DFT results

Within r2SCAN, neodymium tungstate [C2/c] is found to have an electron DOS effective mass of 1.9 m0, a NC (300 K) of 6.7e+19 cm^-3, a spacing of the two lowest CBs of 0.12 eV, a hole mass of 6.3 m0, a hole DOS mass mdh of 6.1 m0 and an effective density of states for holes at T = 300 K of 3.8e+20 cm^-3.
CrLi₅Cl₈ [Cmmm] was studied in r2SCAN+U, where its electron DOS effective mass equals 5.3 m0, its NC (300 K) equals 3.1e+20 cm^-3, its separation between the lowest conduction band and the next one of the same spin equals 0.02 eV, its E_CBM(opposite spin) − E_CBM equals 1.29 eV, its hole mass equals 5.4 m0 and its hole DOS mass mdh equals 4.0 m0.
Within r2SCAN, RaSeF6 [R-3m] is found to have an electron DOS effective mass of 5.6 m0, a NC (300 K) of 3.3e+20 cm^-3, a spacing of the two lowest CBs of 0.04 eV, a hole mass of 2.8 m0, a hole DOS mass mdh of 7.3 m0 and an effective density of states for holes at T = 300 K of 5e+20 cm^-3.
Within r2SCAN+U, W₂MnRbO₈ [C2/m] is found to have an electron DOS effective mass of 21 m0, a NC (300 K) of 2.3e+21 cm^-3, a separation between the lowest conduction band and the next one of the same spin of 1.66 eV, a hole mass of 7.1 m0, a hole DOS mass mdh of 10 m0 and an effective density of states for holes at T = 300 K of 8.1e+20 cm^-3.
Within r2SCAN, Au₂K₃CsH₆ [P-3m1] is found to have an electron DOS effective mass of 0.81 m0, a NC (300 K) of 1.8e+19 cm^-3, a spacing of the two lowest CBs of 1.53 eV, a hole mass of 2.2 m0, a hole DOS mass mdh of 3.8 m0 and an effective density of states for holes at T = 300 K of 1.9e+20 cm^-3.
Within r2SCAN, ScAuO₃ [Cmmm] is found to have an electron DOS effective mass of 4.7 m0, a NC (300 K) of 2.6e+20 cm^-3, a spacing of the two lowest CBs of 1.97 eV, a hole mass of 2.2 m0, a hole DOS mass mdh of 3.0 m0 and an effective density of states for holes at T = 300 K of 1.3e+20 cm^-3.
Within r2SCAN, ZnY₆Ge₂S₁₄ [P3] is found to have an electron DOS effective mass of 1.3 m0, a NC (300 K) of 3.8e+19 cm^-3, a spacing of the two lowest CBs of 0.33 eV, a hole mass of 2.9 m0, a hole DOS mass mdh of 3.2 m0 and an effective density of states for holes at T = 300 K of 1.5e+20 cm^-3.
K3EuF7 [Cm] was studied in r2SCAN, where its electron DOS effective mass equals 11 m0, its NC (300 K) equals 8.8e+20 cm^-3, its separation between the lowest conduction band and the next one of the same spin equals 0.24 eV, its E_CBM(opposite spin) − E_CBM equals 3.79 eV, its hole mass equals 19 m0 and its hole DOS mass mdh equals 13 m0.